First-principles data

Task: estimate the rVV10 result for CoSi4O10 (space group P4/ncc).
Answer: unit cell volume (60 atoms) 793.7 Å³